Calculated properties

Compound  Symmetry  Method  Remark  Result
Ru6CoNi3  P4mm  DFT-PBEsol  doubtful; another spin order may be lower  total magnetic moment per formula unit 0.93 μB
Ho3SbO7  Cmcm  DFT (r2SCAN)  4f moments left out  net moment per formula unit 0.00 μB
BaV6O11  P63/mmc  PBE+D3  in its own antiferromagnetic order  net magnetic moment 0.00 μB/formula unit
Ag3V(SO4)3  P-1  DFT (r2SCAN)  the magnetic order is undecided  net moment 2.00 μB per formula unit
H2V2O5  C2/m  DFT-PBEsol  -  total magnetic moment 2.00 μB/formula unit
FePtPd2  Fm-3m  DFT (r2SCAN)  another spin order may be lower  magnetic moment 4.16 μB/formula unit
AcVOSe2  C2/m  DFT (r2SCAN)  -  net magnetic moment per formula unit 2.0 μB
CuHgSeI  Pna21  r²SCAN+rVV10  -  net moment 0.00 μB per formula unit
Sr3MnO  Pm-3m  DFT (r2SCAN)  another spin order may be lower  magnetic moment 4.92 μB per formula unit
LaIrCoO6  P312  DFT-PBEsol  other calculations of this phase find no net moment  net moment per formula unit 2.58 μB
Ga3Br5  R3  r²SCAN+rVV10  -  net moment per formula unit 0.00 μB
CrTeBr  C2/m  DFT (r2SCAN)  another spin order may be lower  net moment 3.0 μB per formula unit
B3N2  I-43d  hybrid DFT (HSE06)  -  magnetic moment 0.00 μB/formula unit
CsHoAl4C4  P-3m1  DFT (r2SCAN)  4f moments left out  net magnetic moment 0.00 μB/formula unit
Y3InAl3  C2/m  DFT (r2SCAN)  -  net moment per formula unit 1.11 μB
potassium tetraselenoantimonate  R3c  r²SCAN+rVV10  -  net moment 0.00 μB per formula unit
RbAgAu2Se2  C2/m  r²SCAN+rVV10  -  net moment 0.00 μB/formula unit
VMn3Al2  P-3m1  DFT (r2SCAN)  -  net magnetic moment 8.00 μB per formula unit
Co2NiAg3  P3m1  DFT-PBEsol  another spin order may be lower  total spin moment per formula unit 4.06 μB
Li4FeP6O18  P1  r²SCAN+U  -  total magnetic moment 4.00 μB/formula unit
rubidium trifluorocadmate  R-3  DFT (r2SCAN)  -  magnetic moment per formula unit 0.00 μB
La8Bi3I8  P-3m1  DFT (r2SCAN)  -  magnetic moment 1.95 μB per formula unit
KNaMnO2  Cccm  DFT (r2SCAN)  -  net magnetic moment 0.00 μB/formula unit
Ti3Fe2Os2Si  R-3m  DFT (r2SCAN)  -  net magnetic moment per formula unit 0.00 μB